Crystal, Symmetry, Method, Mean Bader charge (Pt) [e], Mean Bader charge (C) [e], Mean Bader charge (O) [e], Mean Bader charge (N) [e], Mean Bader charge (H) [e]
C6H12N6O8Pt, P21/c, r²SCAN+rVV10, 0.93, 1.76, -1.19, -1.30, 0.49